Compound & Space group & Method & Result \\
\hline
Sr2PBr & R-3m & Boltzmann equation in r2SCAN+rVV10 & wave-like tunneling fraction of the lattice thermal conductivity at 300 K from the Boltzmann transport equation with r2SCAN 2.53 %; κ_L,max/κ_L,min (r2SCAN+vdW, 300 K) 1.62; κ_lat along the lowest-conductivity axis (T = 300 K, r2SCAN+rVV10) 1.77 W/m-K; mean relative phonon linewidth at 300 K (dispersion-corrected r2SCAN) 1.7 %; κ_l,avg (300 K, phonon BTE, r2SCAN) 2.51 W/m-K \\
K2NiF4-type ZrBa2O4 & - & Boltzmann equation in r2SCAN+rVV10 & wave-like tunneling fraction of the lattice thermal conductivity at 300 K from the Boltzmann transport equation with r2SCAN 7.57 %; anisotropy factor κ_lat(max)/κ_lat(min) at T = 300 K from the BTE with the r2SCAN meta-GGA 1.31; smallest principal value of the lattice thermal conductivity tensor at 300 K from the Boltzmann transport equation with r²SCAN 3.36 W/m-K; average phonon linewidth-to-frequency ratio at 300 K from the Boltzmann transport equation with r2SCAN 4.05 %; average lattice thermal conductivity at 300 K (r2SCAN+rVV10) 4.05 W/m-K \\
NbCu3Te2Se2 & Cmm2 & Boltzmann equation in r2SCAN & wave-like tunneling fraction of the lattice thermal conductivity at 300 K from the Boltzmann transport equation with r2SCAN 0.92 %; anisotropy factor κ_lat(max)/κ_lat(min) at T = 300 K from the BTE with the r2SCAN meta-GGA 1.08; smallest principal value of the lattice thermal conductivity tensor at 300 K from the Boltzmann transport equation with r²SCAN 4.60 W/m-K; average phonon linewidth-to-frequency ratio at 300 K from the Boltzmann transport equation with r2SCAN 1.37 %; κ_l,avg (300 K, phonon BTE, r2SCAN) 4.83 W/m-K \\
Bi8Te3 & R-3m & Boltzmann equation in r2SCAN+rVV10 & wave-like tunneling fraction of the lattice thermal conductivity at 300 K from the Boltzmann transport equation with r2SCAN 8.49 %; average phonon linewidth-to-frequency ratio at 300 K from the Boltzmann transport equation with r2SCAN 1.43 % \\